[r2SCAN] Zn₂Cu₂O₃ (C2), nitrogen incorporated on the oxygen sublattice: acceptor-related photoluminescence bandwidth (room temperature) = 0.38 eV, defect Huang-Rhys factor S = 39.3